{"compound": "Sn4Pb2S3Te3", "space_group": "P2/m", "method": "DFT-r2SCAN", "theoretical band gap [eV]": 0.00}
{"compound": "ScZrFeGe2", "space_group": "C2/m, No. 12", "method": "DFT-r2SCAN", "elastic constant (C44) [GPa]": 77.7, "elastic constant (C55) [GPa]": 68.7, "elastic constant (C66) [GPa]": 85.4, "elastic constant (C15) [GPa]": -4.1, "elastic constant (C25) [GPa]": 6.2, "elastic constant (C35) [GPa]": 9.2}
{"compound": "Na3EuTi2Nb2O12", "space_group": "P1, No. 1", "method": "DFT-r2SCAN", "effective density of valence states at 300 K [per cm³]": 4.7e+20, "distance to the next valence band of its spin [eV]": 0.01, "distance to the valence top of the other spin [eV]": 0.16}
{"compound": "Sc3Mg3IrGe2", "space_group": "P-62m, No. 189", "method": "DFT-r2SCAN", "resistivity times mean free path along worst axis [×10⁻¹⁶ Ω m²]": 26.1}
{"compound": "LiZnGaS3", "space_group": "Cm, No. 8", "method": "r2SCAN+rVV10", "bulk modulus [GPa]": 60}
{"compound": "Ni2PtSe4", "space_group": "P-1, No. 2", "method": "DFT-r2SCAN", "electrons per atom (filled shells, Ni 3d)": 8.7, "band centre from the Fermi level (filled shells, Ni 3d) [eV]": -2.12, "electrons per atom (filled shells, Pt 5d)": 8.6, "band centre from the Fermi level (filled shells, Pt 5d) [eV]": -4.06, "electrons per atom (filled shells, Se 4p)": 4.4, "band centre from the Fermi level (filled shells, Se 4p) [eV]": -4.31}
{"compound": "CaMgMnF6", "space_group": "P-31c, No. 163", "method": "r2SCAN+U", "net magnetic moment [μB per atom]": 0.00}
{"compound": "CoNi4", "space_group": "R-3m, No. 166", "system": "(10-11) slab, top layer Ni, then Ni and Co", "method": "DFT-r2SCAN", "surface energy [J/m²]": 2.56}
{"compound": "a-SiBaBOx (Si:Ba:B = 63:20:17)", "method": "r2SCAN+rVV10", "remark": "a learned potential made the glass", "density [g/cm³]": 3.105, "Young's modulus [GPa]": 49.223, "mean coordination of the cations": 4.532, "mean bond length [Å]": 1.989, "formation energy [eV/atom]": -2.989}
{"compound": "β-iron monoboride", "space_group": "Pnma, No. 62", "method": "HSEsol", "formation energy [eV per atom]": -0.18, "lab value": "formation enthalpy -71.13 kJ/mol, or -0.3686 eV/atom (298 K)"}
{"compound": "Tl2HfBr5Cl", "space_group": "I4mm, No. 107", "method": "DFT-HSE06", "theoretical band gap [eV]": 4.06}
{"compound": "Ba2Au3Zn4Bi", "space_group": "P-4m2, No. 115", "method": "DFT-r2SCAN", "elastic constant (C11) [GPa]": 85.9, "elastic constant (C12) [GPa]": 42.6, "elastic constant (C13) [GPa]": 51.4, "elastic constant (C33) [GPa]": 87.5, "elastic constant (C44) [GPa]": 18.3, "elastic constant (C66) [GPa]": 9.2}
{"compound": "C10H10O6", "space_group": "P-1, No. 2", "method": "r2SCAN+rVV10", "volume [Å³ per atom]": 8.6}
{"compound": "Rb2LiVF6", "space_group": "Fm-3m, No. 225", "method": "r2SCAN+U", "magnetisation [T]": 0.17}
{"compound": "Ag2CdZn3Ga2S8", "space_group": "P1, No. 1", "method": "DFT-r2SCAN", "band edge's slope at 300 K (valence edge at a fixed lattice) [meV/K]": 0.15, "band edge's zero point shift (valence edge at a fixed lattice) [meV]": 54, "band edge's shift at 300 K (valence edge at a fixed lattice) [meV]": 80}
{"compound": "Sc5Si2S2", "space_group": "Cmce, No. 64", "method": "DFT-r2SCAN", "largest atomic moment [μB]": 0.26, "magnetisation [T]": 0.13, "size of the spin polarisation at Fermi level [%]": 12, "lead of parallel spins over the best other order [meV per magnetic atom]": 6}
{"compound": "YSc2ZrN4", "space_group": "R3m", "method": "DFT-r2SCAN", "interband ε2 (0.5 eV)": 18, "interband ε2 (0.75 eV)": 23, "interband ε2 (1 eV)": 6.0, "interband ε2 (1.25 eV)": 2.4, "interband ε2 (1.5 eV)": 1.2, "interband ε2 (2 eV)": 0.25}
{"compound": "TiPd2Zn", "space_group": "Pmmn", "method": "DFT-r2SCAN", "wavelength (dip in reflectance) [nm]": 440, "reflectance (dip in reflectance) [%]": 47}
{"compound": "Ba2SmCu3O6", "space_group": "P4/mmm", "system": "(103) surface, ending in O over O and O", "method": "DFT-r2SCAN", "work function [eV]": 4.13}
{"compound": "Si10C10F", "space_group": "P-3m1, No. 164", "method": "DFT-HSE06", "theoretical least direct gap [eV]": 3.78}
{"compound": "FeNi3", "space_group": "P6_3/mmc, No. 194", "system": "(10-10) slab, top layer FeNi, then 2 Ni", "method": "DFT-r2SCAN", "tensile surface stress averaged over directions [N/m]": 1.3}
{"compound": "AgZn2GaO4", "space_group": "I-42m, No. 121", "system": "zinc on the gallium site, at the chemical potentials of the host's decomposition phases", "method": "r2SCAN with HSE06 band edges", "formation energy with Fermi level at valence band top (charge +1) [eV]": 0.96, "formation energy with Fermi level at valence band top (charge 0) [eV]": 0.82, "formation energy with Fermi level at valence band top (charge -1) [eV]": 1.88}
{"compound": "BaGeV2O8", "space_group": "C2/m, No. 12", "method": "r2SCAN shifted to the HSE06 gap", "onset of direct absorption at 1 per μm [eV]": 5.00, "theoretical onset above band gap [eV]": 0.33, "onset of direct absorption at 10 per μm [eV]": 5.09, "direct absorption at 589 nm [per μm]": 0.00, "efficiency of an ideal solar cell 0.5 μm thick by direct absorption [%]": 0.0}
{"compound": "Zr5In", "space_group": "P-62m, No. 189", "method": "DFT-r2SCAN", "states at the Fermi level [per eV per atom]": 0.72}
{"compound": "rutile nickelous fluoride", "space_group": "P4_2/mnm, No. 136", "method": "DFT-r2SCAN", "formation energy [eV per atom]": -2.26, "lab value": "formation enthalpy -652 kJ/mol (rutile)"}
{"compound": "La2YAg3", "space_group": "P4/mmm", "method": "DFT-r2SCAN", "interband ε2 (0.5 eV)": 49, "interband ε2 (0.75 eV)": 36, "interband ε2 (1 eV)": 29, "interband ε2 (1.25 eV)": 17, "interband ε2 (1.5 eV)": 13, "interband ε2 (2 eV)": 8.8}
{"compound": "BaPtSn2", "space_group": "R-3m, No. 166", "method": "DFT-r2SCAN", "field gradient Vzz (Ba) [×10²¹ V/m²]": 2.33, "field gradient's asymmetry (Ba)": 0.00, "quadrupole coupling size (Ba) [MHz]": 13.3, "highest NQR line (Ba) [MHz]": 6.66}
{"compound": "KAuPaTe3", "space_group": "Cmcm, No. 63", "method": "r2SCAN+rVV10", "mean Bader basin volume (K) [Å³]": 21.8, "mean Bader basin volume (Au) [Å³]": 26.2, "mean Bader basin volume (Pa) [Å³]": 22.7, "mean Bader basin volume (Te) [Å³]": 41.2}
{"compound": "Li2SiSe3", "space_group": "Cmc2_1, No. 36", "method": "DFT-r2SCAN", "nearest neighbours (Si–Se) [Å]": 2.22, "nearest neighbours (Li–Se) [Å]": 2.53}
{"compound": "K2Pb2O3", "space_group": "I2_13, No. 199", "method": "r2SCAN+SOC", "undoped conductivity over relaxation time (900 K) [×10¹⁸ per Ω m s]": 0.00058}
{"compound": "NaLi4AuO4", "space_group": "C2/m, No. 12", "method": "DFT-r2SCAN", "theoretical band gap [eV]": 2.10}
{"compound": "amorphous Al79La16Ti5 oxide", "method": "r2SCAN+rVV10", "remark": "a learned potential made the glass", "Cahill-Pohl minimum thermal conductivity at 300 K [W/(m K)]": 1.2, "Cahill-Pohl minimum thermal conductivity at high temperature [W/(m K)]": 1.5, "longitudinal speed of sound [km/s]": 6.65, "transverse speed of sound [km/s]": 3.55}